Simulation summary

Calculations on Ag3LaAs2 (P-3m1) with GW (G0W0@HSE06) yield a theoretical smallest direct gap of 0.203 eV and a median energy of the optical transitions of 2.092 eV.

With DFT-r2SCAN, we obtain for Ca8ZnSn2 (C2/m) a bulk modulus of 26 GPa.